Sr5Sb3 (space group P63/mcm, #193) was studied in r²SCAN+rVV10, where its cell volume V (Z = 2) equals 579.7 Å³ and its volume per atom equals 36.23 Å³.
Within PBEsol, TaRu3 (space group P63/mmc, #194) is found to have a volume of the unit cell (Z = 2) of 114.6 Å³ and a volume per atom of 14.33 Å³.
AgTaW2Mo4 (space group P4/mmm, #123) was studied in r²SCAN, where its conventional cell volume (8 atoms) equals 129.2 Å³ and its volume per atom equals 16.15 Å³.
Within PBEsol, CuS2O7 (space group P-1, #2) is found to have a volume of the conventional unit cell (20 atoms) of 273.9 Å³ and a volume per atom of 13.70 Å³.
Within PET-OMat-S+D3(BJ) (machine-learned potential), ordered Al0.4Ga0.6As (space group Imm2, #44) is found to have a unit cell volume (20 atoms) of 457.5 Å³.
Within SevenNet-0 (machine-learned potential), Ta2Se5 (space group Cmmm, #65) is found to have a volume of the conventional unit cell (Z = 2) of 412.2 Å³.
Sr2BiTaO6 (space group Fm-3m, #225) was studied in MACE-MPA-0 (machine-learned potential), where its volume of the conventional unit cell (Z = 4) equals 638.0 Å³.
Zn3SiGe2P6 (space group C2, #5) was studied in r²SCAN, where its unit cell volume (Z = 2) equals 468.5 Å³.
Within GFN1-xTB (tight binding), Sn3Ge5 (space group Cm) is found to have a unit cell volume of 419.5 Å³ and a number of atoms in the cell of 16.
VNbCN (space group P3m1, #156) was studied in r²SCAN, where its volume of the unit cell (4 atoms) equals 39.37 Å³.
Within PET-OMat-S (machine-learned potential), SnHf3O8 (space group Immm, #71) is found to have a unit cell volume of 304.8 Å³ and a number of atoms in the cell of 24.
BeZnSi2As4 (space group I-4, #82) was studied in MACE-MPA-0 (machine-learned potential), where its cell volume V equals 334.4 Å³ and its number of atoms in the cell equals 16.
Within r²SCAN, Nb6PdGa (space group R-3) is found to have a volume of the unit cell (hexagonal axes) of 413.2 Å³, a number of atoms in the cell of 24 and a volume per atom of 17.22 Å³.
FrAgCu2Se2 (space group C2/m, #12) was studied in PBEsol, where its unit-cell volume (12 atoms) equals 368.9 Å³.
La2AlTe (space group Cmcm, #63) was studied in r²SCAN+rVV10, where its volume of the conventional unit cell equals 513.1 Å³ and its number of formula units Z equals 4.
Na3Be3SiAs2 (space group P-6m2, #187) was studied in r²SCAN, where its cell volume (Z = 1) equals 171.0 Å³.
Within PBEsol, ordered Hg0.25Zn0.75S0.5Se0.5 (space group R3m, #160) is found to have a cell volume (hexagonal axes, 24 atoms) of 533.0 Å³.
YbLu2F8 (space group Cm, #8) was studied in r²SCAN, where its volume of the unit cell equals 273.5 Å³, its number of atoms in the cell equals 22 and its volume per atom equals 12.43 Å³.
SnSi5C6 (space group P3m1, #156) was studied in PBEsol, where its volume of the conventional unit cell (Z = 1) equals 134.5 Å³.
PbZn3S2Se2 (space group Pm) was studied in r²SCAN, where its conventional cell volume equals 193.8 Å³, its number of atoms in the cell equals 8 and its volume per atom equals 24.23 Å³.
Within optB88-vdW, SiTe (space group Cmc21, #36) is found to have a cell volume V of 237.0 Å³ and a number of formula units Z of 4.
CsInW2O8 (space group P-3m1, #164) was studied in PET-MAD-S 1.6 (machine-learned potential), where its cell volume V equals 245.0 Å³, its number of atoms in the cell equals 12 and its volume per atom equals 20.42 Å³.
Within LDA, Cd3SnTe4 (space group I-42m, #121) is found to have a conventional cell volume of 561.6 Å³ and a number of formula units Z of 2.
Within r²SCAN, ThOS (space group P4/nmm, #129) is found to have a volume of the conventional unit cell (Z = 2) of 107.2 Å³.